Simulation summary

Task: estimate the r²SCAN result for Sc4TiAs5 (space group I4/m).
Answer: electric field gradient Vzz at Sc 0.61 ×10²¹ V/m², (Vxx − Vyy)/Vzz at the Sc site 0.26, absolute value of the nuclear quadrupole coupling constant of scandium 3.24 MHz, highest pure quadrupole resonance frequency of scandium 0.688 MHz, electric field gradient Vzz at Ti 1.73 ×10²¹ V/m² and (Vxx − Vyy)/Vzz at the Ti site 0.00

Q: What does r²SCAN+U give for ordered Ba2.5Sr0.5Fe2O6 (space group Cmmm)?
A: The bulk modulus B0 is 107 GPa.

Task: estimate the r²SCAN shifted to the HSE06 gap with spin–orbit coupling result for RaPbI4 (space group C2/m).
Answer: threshold energy for direct absorption of 1 per micrometer 2.89 eV, calculated E_onset − Eg 0.16 eV, threshold energy for direct absorption of 10 per micrometer 3.20 eV, direct-transition absorption coefficient α(589 nm) 0.00 per μm and ideal solar conversion efficiency of a 0.5 micron thick PV cell without phonon-assisted absorption 5.5 %

Q: What does r²SCAN+rVV10 give for LaMgAuTe3 (space group P21/m)?
A: The bulk modulus divided by modulus of rigidity is 2.51, the longitudinal speed of sound is 3.04 km/s, the shear-wave speed cs is 1.55 km/s, the average sound velocity is 1.74 km/s, the θD is 169 K and the minimal lattice thermal conductivity (k_min) is 0.37 W/(m·K).

Q: What does r²SCAN+rVV10 give for C17H8Br2O3 (space group C2/c)?
A: The electron effective mass for density of states calculations is 4.4 m_e, the effective density of states at the conduction band edge at 300 K is 2.3e+20 cm⁻³, the splitting between the lowest and second-lowest conduction bands is 0.06 eV, the mh is 2.9 m_e, the hole DOS mass mdh is 2.3 m_e and the effective density of states for holes at T = 300 K is 8.8e+19 cm⁻³.

Q: What does r²SCAN give for Mn3Ga (space group P4mm)?
A: The DOS at EF is 0.73 per eV per atom.

Task: estimate the DFT-LDA result for Ba2SrO3 (space group Immm) (remark: doubtful).
Answer: directionally averaged hole effective mass (harmonic mean) 0.886 m_e

Q: What does r²SCAN with spin–orbit coupling give for electrons in LuAuSi (space group P-6m2) (remark: The undoped crystal's own electrons and holes change the coefficient by 10 μV/K or more up to 10²¹ per cm³ at 300 K, up to 10²¹ at 600 K and up to 10²¹ at 900 K, and the second set's often at heavier doping and lower temperature too. Those values hang on the overlap, and on giving electrons and holes the same relaxation time. r2SCAN can close a real gap. HSE06 gives these bands no gap)?
A: The 900 K Seebeck coefficient when doped to 1e+18 carriers per cubic centimeter is -22 μV K⁻¹, the 900 K Seebeck coefficient when doped to 1e+19 carriers per cubic centimeter is -22 μV K⁻¹, the 900 K Seebeck coefficient when doped to 1e+20 carriers per cubic centimeter is -24 μV K⁻¹ and the 900 K Seebeck coefficient when doped to 1e+21 carriers per cubic centimeter is -38 μV K⁻¹.

Q: What does r²SCAN+rVV10 give for NaTl2InCl6 (space group I4/m)?
A: The energy separation ΔE to the next valence band is 0.00 eV.

Q: What does r²SCAN give for PdCuZnAl (space group P4mm)?
A: The hyperbolic window width is 0.00 eV and the mean imaginary part of the interband dielectric function from 800 to 2500 nm is 17.

Task: estimate the r²SCAN+U result for Sr2FeSnO6 (space group P4/mmm).
Answer: magnetisation μ0M 0.37 T and spin polarization ratio at the Fermi level 100 %

Q: What does HSE06, corrected for spin-orbit coupling give for paraelectric antimony sulfoiodide?
A: The calculated minimum direct band gap is 2.31 eV.
As measured, SbSI (Pnma) has a smallest direct gap of 1.88 eV (paraelectric, along c, 298 K, E parallel to c, absorption edge).

Q: What does r²SCAN+rVV10 with HSE06 band edges give for the V_As defect in BaAgAs (space group P63/mmc) (under the most favorable growth conditions for the defect)?
A: The ΔEf(q = +2) with the Fermi energy at the VBM is 2.17 eV and the ΔEf(q = +1) with the Fermi energy at the VBM is 1.65 eV.

Q: What does TASK give for silver zinc tin sulfide (space group I-42m)?
A: The calculated min. direct gap minus Eg (TASK mGGA) is 0.00 eV.

Task: estimate the r²SCAN with hybrid band edges result for GaN with an a-Ge0.8B0.2O1.9 overlayer (remark: a learned potential made the glass; this method failed a lab check: barrier for electrons).
Answer: conduction-edge offset (Ge0.8B0.2O1.9 relative to GaN) 1.61 eV

Task: estimate the r²SCAN result for Sc2MgRh5B2 (space group P4/mbm).
Answer: ratio of absorption cross-section to particle volume for a small sphere suspended in water at wavelengths of 400 to 700 nm 15 μm²/μm³ and ratio of absorption cross-section to particle volume for a small sphere suspended in water at wavelengths of 700 to 1350 nm 5.8 μm²/μm³

Q: What does r²SCAN give for Ba3(BO3)P (space group P63/mmc)?
A: The ΔE_hull is 0.0 meV atom⁻¹, the atomization energy per atom is 5.53 eV atom⁻¹ and the density is 4.65 g/cm³.

Task: estimate the r²SCAN result for rutile SnO2 (space group P42/mnm) (+1.5% biaxial strain in the (100) plane).
Answer: c-axis lattice parameter 3.256 Å, density 6.798 g/cm³, average nearest-neighbor distance 2.062 Å, shortest O–X distance (X in the first shell) 2.062 Å, maximum distance from O to its first-shell neighbors 2.085 Å and strain perpendicular to the (100) plane -1.919 %
Measurements on unstrained SnO2 (cassiterite, P42/mnm) find a density of 6.95 g/cm³ (single crystal). Measurements on unstrained SnO2 (rutile type, P42/mnm) find a = 4.72, c = 3.16 Å.

Task: estimate the r²SCAN result for Zr4RhSi (space group P4/mcc).
Answer: mean Bader atomic volume of zirconium 18.3 Å^3, mean Bader atomic volume of rhodium 22.4 Å^3 and mean Bader atomic volume of silicon 22.1 Å^3

Q: What does HSE give for EuZnSi (space group P63/mmc)?
A: The calculated VBM–CBM gap is 0.00 eV.

Q: What does r²SCAN give for Na3BeAlSi2O8 (space group P21212) (remark: signs depend on the cell's orientation)?
A: The piezoelectric strain tensor component d14 is -1.4 pC/N, the piezoelectric strain tensor component d25 is 0.7 pC/N and the piezoelectric strain tensor component d36 is -0.4 pC/N.

Q: What does r²SCAN+rVV10 give for C15H9F3O2 (space group P21)?
A: The average Bader charge of C is 0.23 e, the average Bader charge of H is 0.10 e, the average Bader charge of O is -1.18 e and the average Bader charge of F is -0.69 e.

Q: What does r²SCAN give for Ce5Ru3Al2 (space group R3)?
A: The mean Bader atomic volume of cerium is 22.9 Å^3, the mean Bader atomic volume of ruthenium is 29.0 Å^3 and the mean Bader atomic volume of aluminum is 14.3 Å^3.

Q: What does r²SCAN give for YMoN3 (space group Ama2)?
A: The conduction-band effective mass along a is 0.55 m_e and the conduction-band effective mass along c is 0.62 m_e.

Task: estimate the HSE result for the (010) surface of Mg(VO)2(PO4)2 (space group P21/c) (ending in half a plane of O over V, from the bulk band edges).
Answer: VBM depth below vacuum 7.05 eV

Q: What does r²SCAN with HSE06 band edges give for the V_Pd defect in BaPdTeO6 (space group P312) (Δμ from equilibrium with the host's decomposition products) (remark: further charges may be stable)?
A: The formation energy (EF = Eg/2) is 5.74 eV.

Task: estimate the r²SCAN+U+rVV10 result for MnVI6 (space group C2/m).
Answer: net spin moment 0.75 μ_B/atom

Q: What does r²SCAN give for YOF (space group Pbca)?
A: The me* is 2.20 m_e.

Q: What does r²SCAN give for Ta2NiPt9 (space group P4/mmm)?
A: The net spin moment is 0.00 μ_B/atom.

Q: What does r²SCAN+D3(BJ)-ATM give for Ca3AlO4F (space group I4/mcm)?
A: The static k value is 23.9.

Q: What does HSE give for the IrPt8 (001) surface (space group I4/mmm) (7.8 Å thick film) (remark: doubtful: it includes the strain energy of another functional's geometry)?
A: The specific surface energy is 2.05 J m-2.

Q: What does r²SCAN with HSE06 band edges give for the Ru_i defect in α-germanium (remark: further charges may be stable)?
A: The lattice relaxation energy for hole capture by the -1 charge state is 0.21 eV and the emission FWHM at 300 K for hole capture in charge state -1 is 0.25 eV.